Calculated properties

calcium bismuth oxide (CaBi2O4) (C2/c), O_i center by HSE06 → ε(2+/0) − E_v 1.38 eV, E_c − ε(2+/0) 2.29 eV, acceptor ionization energy (0/1−) 1.68 eV, E_c − ε(0/1−) 1.99 eV, ε(1−/2−) − E_v 1.93 eV, E_c − ε(1−/2−) 1.74 eV
calcium aluminum tin oxide (Ca2Al2Sn2O9) (Pbcn), Li_Ca center by HSE06 (remark: further charges may be stable) → acceptor ionization energy (0/1−) 1.08 eV, E_c − ε(0/1−) 3.75 eV
Ca5Al2P6 (Pbam), Si on P's site, site 4h at 0.01 0.41 0.5 by r2SCAN with HSE06 band edges → ε(1+/0) − E_v 0.20 eV, donor ionization energy (1+/0) 0.99 eV, acceptor ionization energy (0/1−) 0.69 eV, E_c − ε(0/1−) 0.51 eV
BaTe3 (P-421m), N on Te's site, site 4e at 0.2 0.7 0.5 by r2SCAN+rVV10 with HSE06 band edges → ε(1+/0) − E_v 0.21 eV, donor ionization energy (1+/0) 1.28 eV, acceptor ionization energy (0/1−) 0.66 eV, E_c − ε(0/1−) 0.84 eV
HfZrO4 (Pc), Mg on Hf's site next to W on Hf's site, an ordered alloy by r2SCAN (remark: the host may rearrange around Mg_Hf–W_Hf(+2)) → ε(2+/1+) − E_v -0.15 eV
L-SbOF (Pnma), F on O's site by HSE06 → ε(1+/0) − E_v 3.06 eV, donor ionization energy (1+/0) 1.13 eV, acceptor ionization energy (0/1−) 3.07 eV, E_c − ε(0/1−) 1.12 eV
CaAl4S7 (Pmn21), Tb on Ca's site by HSE06 (remark: 4f levels left out) → ε(1+/0) − E_v 3.48 eV, donor ionization energy (1+/0) 1.04 eV, acceptor ionization energy (0/1−) 3.95 eV, E_c − ε(0/1−) 0.57 eV
AgGaTeSe (Cc), Sr_Ag center by r2SCAN+rVV10 with HSE06 band edges → ε(1+/0) − E_v 1.28 eV, donor ionization energy (1+/0) 0.01 eV
tetradymite-type Bi2TeSe2, Sn_Bi center by HSE06 (remark: further charges may be stable) → ε(1+/1−) − E_v 0.52 eV, E_c − ε(1+/1−) 0.68 eV
lutetium gallium sulfide (Lu5GaS9) (P-1), Mg_Lu center, lattice site 2i, frac. coords [0.25, 0.49, 0.01] by r2SCAN with HSE06 band edges (remark: further charges may be stable) → acceptor ionization energy (0/1−) 0.32 eV, E_c − ε(0/1−) 2.44 eV
La2O2(O2) (C2/m), H_i center by r2SCAN with HSE06 band edges → ε(1+/1−) − E_v 1.66 eV, E_c − ε(1+/1−) 3.62 eV
Ba5Si2N6 (P2_12_12_1), N_i center by HSE06 → ε(1−/3−) − E_v 2.23 eV, E_c − ε(1−/3−) 0.24 eV
GeAsSe (Pnna), H_i center by r2SCAN+rVV10 with HSE06 band edges → ε(1+/1−) − E_v 1.60 eV, E_c − ε(1+/1−) 0.67 eV
silver tantalum oxide (AgTaO3) (R-3c), Ag_Ta center by HSE06 → ε(2+/2−) − E_v 0.58 eV, E_c − ε(2+/2−) 2.80 eV, ε(2−/3−) − E_v 1.06 eV, E_c − ε(2−/3−) 2.32 eV, ε(3−/4−) − E_v 2.00 eV, E_c − ε(3−/4−) 1.38 eV
4H-SiC (P63mc), Be on Si's site next to vanadium (V, which isn't a vacancy) on Si's site by r2SCAN (remark: at or just beyond a band edge in HSE06) → ε(2−/3−) − E_v 2.97 eV
RhSbAs (P2_1/c), Ge_As center by r2SCAN with HSE06 band edges → acceptor ionization energy (0/1−) 0.01 eV, E_c − ε(0/1−) 0.58 eV
aluminum nitride (AlN), (Si_Al–Zr_Al) defect complex by PBE0 (remark: the host may rearrange around Si_Al–Zr_Al(-1)) → acceptor ionization energy (0/1−) 5.37 eV
rutile TiO2 (P42/mnm), interstitial H by HSE06 (remark: further charges may be stable) → ε(1+/0) − E_v 3.13 eV, donor ionization energy (1+/0) 0.27 eV
luzonite-type InGa3N4, v_In center by r2SCAN with HSE06 band edges → acceptor ionization energy (0/1−) 1.56 eV, E_c − ε(0/1−) 0.58 eV
NaTa3O8 (Ibam), Ta vacancy, site 8j at 0.24 0.26 0 by r2SCAN with HSE06 band edges (remark: further charges may be stable) → ε(1−/5−) − E_v 2.33 eV, E_c − ε(1−/5−) 1.90 eV
BaAg2SnSe4 (I222), Ag vacancy by DD-RSH-CAM → acceptor ionization energy (0/1−) 0.03 eV, E_c − ε(0/1−) 1.26 eV
silver magnesium indium sulfide (AgMg2InS4) (I-42m), Mg_Ag center by HSE06 (remark: further charges may be stable) → ε(1+/0) − E_v 2.76 eV, donor ionization energy (1+/0) 0.06 eV
h-BN (P63/mmc), B on N's site by PBE0 → acceptor ionization energy (0/1−) 3.75 eV, ε(1−/2−) − E_v 5.03 eV
magnesium zinc selenide (Mg3ZnSe4) (P-43m), Al_Zn center by HSE06 → ε(1+/0) − E_v 3.20 eV, donor ionization energy (1+/0) 0.05 eV